DFT results

## Sr(BF4)(PF6) (P-62m)
r²SCAN results
ab-plane hole mass: 16 m0
hole eff. mass (c direction): 11 m0

## C8H2ClIN2S2Se2 (Pc)
r2SCAN+rVV10 shifted to the HSE06 gap results
theoretical onset–gap separation (E_onset − E_gap): 0.35 eV
direct absorption onset at α = 10 μm⁻¹: 2.40 eV
linear absorption coefficient (direct transitions, 589 nm): 0.00 per μm
ideal solar cell efficiency η (thickness L = 0.5 μm, direct absorption): 12.2 %